Calculated properties

Li2SrTa2O7 in I4/mmm was studied in r2SCAN, where its Fröhlich coupling constant α for electrons equals 2.34, its conduction-band polaron binding energy equals 187 meV, its electron-polaron mass m_pol equals 1.0 m_e and its average LO phonon energy equals 78 meV.

Within r²SCAN+rVV10, TaN (100) [Fm-3m] covered by W (110) [Im-3m], fit 2 is found to have a work of separation per unit area of 3.89 J m⁻², a smallest cross-interface atomic separation of 2.31 angstrom and a contact potential difference (CPD) of 1.95 eV.

Within r²SCAN+rVV10, K4BeBi2 in R-3m is found to have an in-plane (ab) electron effective mass of 0.24 m_e and an effective electron mass in the c direction of 0.23 m_e.

MoO3 in P63/m was studied in r2SCAN, where its upper limit of the phonon spectrum equals 1054 cm-1, its maximum longitudinal phonon frequency at the Gamma point equals 1053 cm-1, its average phonon frequency ⟨ω⟩ equals 410 cm-1, its first-moment Debye temperature equals 787 K, its width of the largest phonon bandgap equals 99 cm-1 and its zero-point vibrational energy equals 76.3 meV per atom. Measurements on MoO3 (Pnma) find a Debye temperature of 340 K (calorimetric, specific heat).

Sr3La3ScTe8 in R-3m was studied in r²SCAN+rVV10, where its R(450 nm) equals 31 %, its R(550 nm) equals 22 %, its R(633 nm) equals 17 % and its R(650 nm) equals 16 %.

Within r²SCAN+U+rVV10, LiTlFe2Cl8 in C2/m is found to have a Néel transition temperature of 6.4 K, a TMF of 14 K and a θCW of -14 K.

C4H8N2O4 in C2/m (+3.6% shear, axes [100] and [010]) was studied in HSE06+D3, where its calculated min. direct gap equals 4.580 eV, its ΔE vs. the undeformed cell equals 0.426 meV per atom and its σ_shear equals 0.413 GPa.

Ho3Au3Sb4 in I-43d (at 600 K) was studied in r2SCAN, where its median mean free path of heat-carrying phonons equals 20 nm, its median vg of heat-carrying phonons equals 1.8 km s⁻¹ and its median phonon scattering time for heat-carrying modes equals 11 ps.

Within LDA, Se_{S} (5-fold site) in RbUCuS3 in Cmcm (1/18 substitution) (remark: doubtful: it includes the strain energy of another functional's geometry) is found to have an energy of substitution of 0.54 eV.

Within r2SCAN, Al5P3Se3 in Pmm2 is found to have a mean net atomic charge of Al from Bader analysis of 2.20 e, a mean net atomic charge of P from Bader analysis of -2.19 e and a mean net atomic charge of Se from Bader analysis of -1.47 e.

Within the study of a defect (r²SCAN+rVV10, along one configuration coordinate), Sn_{P} in ZB InP is found to have a defect emission linewidth (FWHM) at room temperature of 0.27 eV and a defect Huang-Rhys factor S of 9.9.

CePu2O6 in P-3m1 was studied in r²SCAN shifted to the HSE06 gap, where its zero-frequency electronic refractive index equals 2.42, its high-frequency relative permittivity equals 5.84, its index of refraction at 589 nm equals 2.63, its long-wavelength birefringence equals 0.055, its birefringence value (Δn) at λ = 589 nm equals 0.029 and its photon energy hν at the 1 per micron onset of direct absorption equals 2.53 eV.

Co3MoN4 in Pmn21 was studied in PBEsol, where its lowest optical phonon frequency at Γ (imaginary shown as negative) equals -74.30 cm-1.

Na2PdF4 in P21/c was studied in r2SCAN, where its a-axis hole mass mh,a equals 0.93 m_e and its effective hole mass along the ab-plane normal equals 24 m_e.

A neutral Si vacancy in Ge3Si2C in I-4m2 (54-atom cell) was studied in r2SCAN, where its mean outward relaxation of the nearest neighbours around the defect equals -0.255 angstrom and its maximum host-atom displacement Δr_max equals 0.397 angstrom.

The (11-20) surface of CoRhF6 in R-3 (9.9 Å film) was studied in r²SCAN+rVV10, where its maximum spin magnetic moment on a single atom equals 2.996 μB.